First-principles data

compound & space group & functional & Drude plasma energy ħΩ_p [eV] & root-mean-square Fermi velocity [×10⁵ m/s] & product of resistivity and mean free path [×10⁻¹⁶ Ω m²] & minimum plasma energy ħω_p [eV] & maximum plasma frequency [eV] & ρλ product along the best axis [×10⁻¹⁶ Ω m²] \\
\hline
PdGa$_5$ & P2$_1$/m & r2SCAN & 5.17 & 9.07 & 17.6 & 4.34 & 5.79 & 14.0 \\